In experiments on CrO2 (P42/mnm), the saturation moment per atom is 0.69 μB (rutile). At the vdW-DF3-opt2 level, rutile CrO2 (P42/mnm) shows a net magnetic moment μ of 0.67 μB per atom. At the r2SCAN+rVV10 level, Zn4As2Se (C2) shows a net magnetic moment μ of 0.00 μB per atom. At the r²SCAN level, a (110)-oriented surface of VNi₂Al (No. 123) (thickness t = 3.7 Å) shows a net magnetic moment μ of 0.40 μB per atom. According to r²SCAN, Ni₂Rh₃Pt₈ (No. 2) has a net magnetic moment μ of 0.52 μB per atom. At the r²SCAN level, Zr4CoCu3 (Pmm2) shows a net magnetic moment μ of 0.00 μB per atom. At the GGA-PBEsol level, Cs2KTiF6 (Fm-3m) shows a net magnetic moment μ of 0.10 μB per atom. At the r²SCAN level, Eu(OH)At (No. 62) shows a net magnetic moment μ of 1.75 μB per atom. According to HSE06+D3, AgCdGaTe3 (Cm) has a net magnetic moment μ of 0.00 μB per atom. At the GGA-PBEsol level, LiSmS2 (R-3m) shows a net magnetic moment μ of 1.25 μB per atom. At the r²SCAN level, Cr2TiVN4 (Cm) (remark: doubtful) shows a net magnetic moment μ of 0.00 μB per atom. At the r²SCAN level, Gd2WO6 (P2/c) shows a net magnetic moment μ of 0.00 μB per atom. At the r2SCAN+rVV10 level, Fr2PdBr5 (P4/mmm) shows a net magnetic moment μ of 0.00 μB per atom. According to r²SCAN, Ba₅Sr₂Au₂ (No. 164) has a net magnetic moment μ of 0.00 μB per atom. According to r²SCAN, ZrNi₄Sn (No. 216) has a net magnetic moment μ of 0.11 μB per atom. According to r²SCAN, WCrMn (Imma) has a net magnetic moment μ of 0.00 μB per atom. According to r2SCAN+U+rVV10, Rb2NaMnI6 (R-3m) has a net magnetic moment μ of 0.00 μB per atom. According to r²SCAN, Sr₃Pd₁₆O₃₂ (No. 2) has a net magnetic moment μ of 0.12 μB per atom. According to r²SCAN, BeGa₂GeN₄ (No. 111) has a net magnetic moment μ of 0.00 μB per atom. At the LDA level, Fe2Co3In (C2/m) shows a net magnetic moment μ of 1.56 μB per atom. At the r²SCAN level, GdMgTl₂ (No. 123) shows a net magnetic moment μ of 0.00 μB per atom.